DFT results

PET-OMat-S (machine-learned potential) gives Ti4W (R-3m) a lowest optical-branch frequency at the BZ center (negative for an imaginary mode) of 34.92 cm^-1.
DFT (r2SCAN) predicts that α-YAl$_{3}$ has a calculated VBM–CBM gap of 0.0 eV.
hybrid DFT (HSE06) predicts that Hg1 K2 O4 Pb1 (P2/m) has a calculated density of 7.200 g/cm^3, an average nearest-neighbor distance of 2.341 angstrom, a lattice parameter a of 6.109 angstrom, a cell length b of 3.407 angstrom, a lattice parameter c of 6.475 angstrom and a lattice angle β of the conventional cell of 109.8 °.
DFT (r2SCAN) gives Ag3 Au1 Ga4 Sr2 (P-4m2) a reflectance at 450 nm of 65 %, a reflectance at 550 nm of 73 %, a reflectance at 633 nm of 75 % and a reflectance at 650 nm of 75 %.
r2SCAN+U gives zircon-type HoCrO$_{4}$ a compression modulus of 146 GPa.
r2SCAN+U gives a random alloy of SrV0.75Nb0.25O3 (Pm-3m) a heat of formation of -3.1 eV atom⁻¹.
r2SCAN+rVV10 gives As2 Au1 Cs1 K4 (P6$_{3}$/mmc) an E above hull of 9 meV atom⁻¹, a cohesive energy E$_{c}$ of 2.35 eV atom⁻¹, a calculated density of 3.77 g/cm^3 and a formation energy with SOC of -0.549 eV atom⁻¹.
r2SCAN+rVV10 predicts that melt-quenched amorphous Bi$_{2}$O$_{3}$–PbO (46 mol% Bi$_{2}$O$_{3}$, 54 mol% PbO) (remark: a learned potential made the glass) has an isochoric specific heat capacity from harmonic phonons at 500 K of 0.237 J/g·K and an isochoric specific heat capacity from harmonic phonons at 600 K of 0.241 J/g·K.